DFT results

Tl2GdP2S7 (C2/m) / r²SCAN+rVV10 shifted to the HSE06 gap / n (λ = 589 nm, E at 20° to a) 2.46 / refractive index for 589 nm light polarised parallel to the b-axis 2.58 / index of refraction at 589 nm for light polarized 39° from the c-axis 2.59
barium bismuth tantalum sulfide (Ba₂BiTaS₆) (C2/m) / r²SCAN shifted to the HSE06 gap+SOC / refractive index at 589 nm nearly normal to the bc plane 3.74 / refractive index for 589 nm light polarised parallel to the b-axis 3.78 / index of refraction at 589 nm for light polarized 5° from the c-axis 4.01
magnesium plutonium zirconium nitride (Mg₃PuZr₂N₆) (C2/m) / r²SCAN shifted to the HSE06 gap / index of refraction at 589 nm for light polarized 38° from the c-axis 2.76 / n (λ = 589 nm, E at 49° to a) 3.45 / refractive index for 589 nm light polarised parallel to the b-axis 3.68
Sr4Nb2O9 (Immm) / r²SCAN shifted to the HSE06 gap / refractive index for 589 nm light polarised parallel to the a-axis 2.03 / refractive index for 589 nm light polarised parallel to the b-axis 2.02 / refractive index for 589 nm light polarised parallel to the c-axis 2.03
PH₄I (P4/nmm) / r²SCAN shifted to the HSE06 gap+SOC / refractive index perpendicular to the c axis at 589 nm 2.10 / refractive index for 589 nm light polarised parallel to the c-axis 2.14
BaAgPoF (P4/nmm) / r²SCAN+rVV10 shifted to the HSE06 gap / refractive index perpendicular to the c axis at 589 nm 3.00 / refractive index for 589 nm light polarised parallel to the c-axis 2.82
alpha-FeO(OH) / r²SCAN+U shifted to the HSE06 gap / refractive index for 589 nm light polarised parallel to the a-axis 2.15 / refractive index for 589 nm light polarised parallel to the b-axis 2.19 / refractive index for 589 nm light polarised parallel to the c-axis 2.16; vs experimental value: refractive index = 2.4 (goethite, at 589 nm), refractive index = 2.39 (goethite (α), at 589 nm, single value)
rubidium uranium tungsten oxide (RbUWO₆) (Imma) / r²SCAN+U shifted to the HSE06 gap / refractive index for 589 nm light polarised parallel to the a-axis 2.10 / refractive index for 589 nm light polarised parallel to the b-axis 2.13 / refractive index for 589 nm light polarised parallel to the c-axis 2.12